## Mg14FeBi in P-6m2, #187
r²SCAN results
magnetic moment: 2.92 μB/formula unit

## TiTe2 in I4/mmm, #139
r²SCAN+rVV10 results
remark: another spin order may be lower
total magnetic moment: 1.42 μB per formula unit

## ScAl3C3 in P63/mmc, #194
r²SCAN results
magnetic moment: 0.00 μB per formula unit

## La3RuPb in P63/mmc, #194
r²SCAN results
net magnetic moment: 0.00 μB/formula unit

## half-Heusler TiIrAs in F-43m
r²SCAN results
magnetic moment per formula unit: 0.00 μB

## Ta2VFe3 in R-3m, #166
r²SCAN results
remark: doubtful; other calculations of this phase find no net moment
total spin moment: 5.51 μB/formula unit

## Ra2MgMoO6 in P63mc
r²SCAN results
total magnetic moment per formula unit: 0.00 μ_B

## Ti3Pd2Zn in P4mm
r²SCAN results
net magnetic moment: 0.93 μB per formula unit

## MnPdO4 in P21212, #18
r²SCAN+U results
magnetic moment: 0.00 μB/formula unit

## CoAu2Mo2Te5 in P-1
r²SCAN+rVV10 results
remark: the magnetic order is undecided
total magnetic moment: 1.04 μB per formula unit

## double perovskite Ba2MnWO6
WC results
remark: not the ground state
magnetic moment: 5.0 μB/formula unit

## MgZrAu2 in P4/mmm, #123
r²SCAN results
total magnetic moment: 0.73 μB per formula unit

## Ca3Ir2Ge3 in Cmcm, #63
r²SCAN results
magnetic moment: 0.00 μB/formula unit

## CaNiOs2O8 in Cmmm, #65
r²SCAN+U results
total magnetic moment per formula unit: 0.00 μB

## ZrW4Cu in P4/nmm
r²SCAN results
magnetic moment: 0.00 μB/formula unit

## ThCr2Si2-type LaCo2P2
PBEsol results
remark: other calculations of this phase find no net moment
net magnetic moment: 0.84 μB per formula unit